DFT results

Formula  Symmetry  System  Functional  Remark  Result
C6H10Cu4I4N8S2  P-1, triclinic  -  r2SCAN+rVV10  -  elastic stiffness C45 1.1 GPa; elastic stiffness C46 -0.8 GPa; elastic stiffness C56 2.3 GPa
NiScAlS4  Pnma, orthorhombic  nonmagnetic calculation  r2SCAN+rVV10  -  formation energy from the elements -1.3 eV/atom
NdTeCl  P4/nmm  electrons  r2SCAN with spin–orbit coupling  The undoped crystal's own electrons and holes change the coefficient by 10 μV/K or more up to 10¹⁸ per cm³ at 600 K and up to 10¹⁹ at 900 K, and the second set's often at heavier doping and lower temperature too. Those values hang on the gap, and on giving electrons and holes the same relaxation time. r2SCAN usually makes a gap too narrow. In the DFT code and without spin-orbit coupling, HSE06 gives these bands a gap of 1.00 eV  S (900 K, doping 1e+18 cm⁻³) -101 μV/K; S (900 K, doping 1e+19 cm⁻³) -274 μV/K; S (900 K, doping 1e+20 cm⁻³) -146 μV/K
Y4Ag2InGa  R-3m, rhombohedral  -  DFT-r2SCAN  -  compression modulus 70 GPa
Tl2CeP2S7  P2_1/c, monoclinic  -  PBE0  -  computed VBM–CBM gap 4.0 eV
chalcopyrite AgGaS2  I-42d, tetragonal  Ga 2p3/2 level  DFT-HSE06  -  core-level-to-VBM binding energy difference 1113.78 eV
GaAs/In0.875Al0.125P heterojunction, pseudomorphic on GaAs(110)  -  -  HSE06 with spin–orbit coupling  -  conduction-band edge of In0.875Al0.125P above that of GaAs 0.064 eV; valence-band edge of GaAs above that of In0.875Al0.125P 0.322 eV; computed bandgap of GaAs 1.304 eV; computed bandgap of In0.875Al0.125P 1.690 eV
PdNi3Ga3Al  R3, rhombohedral  neutral Ni-on-Al antisite (NiAl), 32-atom host supercell, chemical potentials taken from the elemental phases  DFT-PBEsol  -  formation energy E_f 2.0 eV